Calculated properties

Sr2La2O5 (space group Cmce, #64) / HSE / unit cell volume (36 atoms): 571.3 Å³ / volume per atom: 15.87 Å³
LaBiScAlO6 (space group R3, #146) / GGA-PBEsol / volume of the conventional unit cell (hexagonal axes, 30 atoms): 360.1 Å³
L12 Fe3Al (space group Pm-3m) / GGA-PBE / volume of the unit cell (Z = 1): 48.64 Å³
Mg2STe (space group P3m1, #156) / PET-OMAD-S (machine-learned potential) / cell volume V: 110.0 Å³ / number of formula units Z: 1 / volume per atom: 27.49 Å³
PtCuS2 (space group Pmna) / GGA-PBEsol / cell volume V (Z = 2): 143.1 Å³
Ta2IrAl5 (space group C2/m) / r²SCAN+D3(BJ)-ATM / conventional cell volume (Z = 2): 249.6 Å³ / volume per atom: 15.60 Å³
HfZrSi4 (space group F222) / PET-OMAD-S (machine-learned potential) / unit cell volume: 384.3 Å³ / number of formula units Z: 4
Hf2ZrSiSe8 (space group P-42m) / GGA-PBEsol / cell volume (Z = 1): 265.0 Å³
scheelite-type PbWO4 (space group I4_1/a, #88) / HSE06+D3 (remark: D3 may have made this false) / unit cell volume (Z = 4): 353.3 Å³ / volume per atom: 14.72 Å³
Na3CrH6 (space group C2/m, #12) / HSE / unit cell volume (Z = 2): 226.0 Å³ / volume per atom: 11.30 Å³
FeCo2O4 spinel / GGA-PBE / unit cell volume: 539.9 Å³ / number of atoms in the cell: 56
WMoO6 (space group P4mm, #99) / GGA-PBE / conventional cell volume: 115.8 Å³ / number of atoms in the cell: 8
RhPd8 (space group I4/mmm, #139) / MACE-MPA-0 (machine-learned potential) / unit-cell volume (18 atoms): 275.9 Å³
δ-TiN / GGA-PBEsol / conventional cell volume (8 atoms): 74.43 Å³
Na4CuSc2In3ZrS12 (space group C2/m) / r²SCAN+rVV10 / unit cell volume (Z = 4): 1883 Å³
Al5InAs6 (space group P31m) / GFN1-xTB (tight binding) / conventional cell volume: 267.1 Å³ / number of formula units Z: 1 / volume per atom: 22.26 Å³
Fr3CuF6 (space group P-1, #2) / r²SCAN / volume of the unit cell (Z = 1): 215.2 Å³
BaPdSbO6 (space group P312) / GGA-PBEsol / unit-cell volume: 137.9 Å³ / number of formula units Z: 1
MoRu3 (space group P6_3/mmc, #194) / r²SCAN+D3(BJ)-ATM / cell volume V (Z = 2): 111.1 Å³
HfTa5C3Ge3 (space group P3m1, #156) / r²SCAN / conventional cell volume: 206.9 Å³ / number of atoms in the cell: 12
CaMo16O44 (space group R-3, #148) / r²SCAN / volume of the conventional unit cell (hexagonal axes, Z = 3): 2778 Å³ / volume per atom: 15.18 Å³
YGa2ScN4 (space group P-42m, #111) / GGA-PBEsol / unit cell volume (Z = 1): 108.9 Å³
Ca3SeC3 (space group P-6m2, #187) / optB88-vdW / conventional cell volume (Z = 1): 133.2 Å³
Rb2Li2GeO4 (space group P-1) / r²SCAN+rVV10 / unit cell volume (18 atoms): 264.1 Å³
YMgSnH (space group P-6m2) / r²SCAN / volume of the unit cell: 77.12 Å³ / number of atoms in the cell: 4
Na2Cr2AsSe6 (space group C2/m) / r²SCAN / volume of the unit cell: 501.8 Å³ / number of formula units Z: 2
AuNi8CuSn2 (space group P3m1, #156) / r²SCAN / volume of the unit cell (12 atoms): 151.2 Å³
Er8Os5Cu3 (space group Pm-3m, #221) / r²SCAN / cell volume V: 305.6 Å³ / number of formula units Z: 1
ZnO (space group P4/nmm, #129) / PBE+D3(BJ) / unit cell volume (4 atoms): 53.91 Å³
Al3Ga2PAs4 (space group Imm2, #44) / GGA-PBEsol / cell volume: 445.1 Å³ / number of formula units Z: 2 / volume per atom: 22.25 Å³
HoAu2 (space group I4/mmm, #139) / vdW-DF-cx / unit-cell volume: 119.8 Å³ / number of formula units Z: 2 / volume per atom: 19.97 Å³
AgHgSBr (space group Pmc2_1, #26) / r²SCAN+rVV10 / volume of the unit cell: 211.0 Å³ / number of atoms in the cell: 8 / volume per atom: 26.37 Å³